LiCoN in #31, +4.5% biaxial strain in the (010) plane | MACE-MPA-0 (machine-learned potential) | E_strained − E_unstrained 12.12 meV/atom | average in-plane stress (tensile positive) 3.412 GPa
Mn5Ir in #38 | DFT-PBEsol | heat of formation -0.10 eV/atom
CrIrO4 in Cmmm, (010) surface | DFT-r2SCAN | work function 6.21 eV
rock-salt YN | DFT-r2SCAN | heat of formation -1.96 eV/atom; vs experimental value: formation enthalpy = -71.5 kcal/mol (fcc, 298 K)
hexagonal YFeO3 in #194 | DFT-r2SCAN | average spin moment per Fe atom including induced moments 4.73 μB
ReP3 in #62 | DFT-r2SCAN | volumetric mass density 7.47 g/cm3 | energy relative to competing phases 13 meV/atom | atomization energy per atom 4.80 eV/atom; vs experimental value: ReP3 (phase not stated): density = 7.3 g/cm³ (pycnometer)
AgMgInF6 in #102 | DFT-r2SCAN | Vzz at the In nucleus 2.22 ×10²¹ V/m² | In-site field-gradient asymmetry parameter 0.24 | In quadrupolar coupling constant CQ (absolute value) 41.4 MHz | highest pure quadrupole resonance frequency of indium 6.87 MHz
ScW on an a-Al2O3 substrate | DFT-r2SCAN (remark: a learned potential made the glass) | workfunction of the detached gate metal 3.08 eV | W_sep (unrelaxed) 3.89 J m-2
Ho2MgSe4 in Fd-3m | r²SCAN+rVV10 | cv at 298 K 0.249 J g⁻¹ K⁻¹
ScMnNi4 in #216 | SevenNet-0 (machine-learned potential) | bulk modulus B0 158 GPa
C11H14Ag2I3NS2 in #2 | r²SCAN+rVV10 | Vzz at the N nucleus -6.02 ×10²¹ V/m² | N-site field-gradient asymmetry parameter 0.21 | N quadrupolar coupling constant CQ (absolute value) 2.98 MHz | highest pure quadrupole resonance frequency of nitrogen 2.39 MHz
CeScGe in #139 | DFT-r2SCAN | Bader volume averaged over Ce sites 25.8 Å³ | Bader volume averaged over Sc sites 16.1 Å³ | Bader volume averaged over Ge sites 33.5 Å³
NiSO4 in #63 | r²SCAN+U | magnetic moment 0.00 Bohr magnetons per atom
LaNpN3 in Imma | DFT-r2SCAN | magnetic moment 0.00 Bohr magnetons per atom
La2Hf2O7 in #36 | DFT-r2SCAN | magnetic moment 0.00 Bohr magnetons per atom
LaScCu2O2Te2 in #99 | DFT-PBEsol | lowest optical-branch frequency at the BZ center (negative for an imaginary mode) 42.57 cm-1
MgAu8Ga2 in #12, (0 0 1)-oriented surface, 12.4 Å film | DFT-HSE06 | computed bandgap energy 0.00 eV
Zr2MnRh in #225 | DFT-r2SCAN | magnetic moment 0.56 Bohr magnetons per atom
IrAu5Zn6 in C2/m | DFT-r2SCAN | absorptive part of the interband relative permittivity at 0.5 eV 116 | absorptive part of the interband relative permittivity at 0.75 eV 72 | absorptive part of the interband relative permittivity at 1 eV 44 | absorptive part of the interband relative permittivity at 1.25 eV 29 | absorptive part of the interband relative permittivity at 1.5 eV 19 | absorptive part of the interband relative permittivity at 2 eV 11
BaLaB12 in Fm-3m | DFT-r2SCAN | real part of the dielectric function at 633 nm 6.7 | imaginary part of the dielectric constant at a wavelength of 633 nm 1.1
Cs2TeSeS4 in #1 | DFT-r2SCAN | shear modulus (VRH average) 5.56 GPa | Hill Young's modulus EH 14.83 GPa | max. Γ phonon freq. (computed cell) 471.2 cm-1 | Poisson's ratio (Voigt–Reuss–Hill average) 0.333 | longitudinal sound speed in the polycrystalline material 2.489 km s⁻¹ | aggregate shear-wave velocity VS 1.246 km s⁻¹
V2WMo2 in #166 | PBEsol + SOC | ρ (I ∥ a) at 300 K 6.3 μΩ cm | c-axis resistivity at 300 K 8.8 μΩ cm
BaNi5Sb2 in #71 | DFT-r2SCAN | real part of the dielectric function at 633 nm -5.0 | imaginary part of the dielectric constant at a wavelength of 633 nm 12
Sc2CI2 in #164 | r²SCAN+rVV10 shifted to the HSE06 gap | zero-frequency electronic refractive index 2.90 | optical dielectric constant 8.43 | RI at 589 nm 3.77 | Δn(λ → ∞) 0.299 | Δn at 589 nm 0.820 | energy at which direct absorption first reaches 1 per micrometre 1.97 eV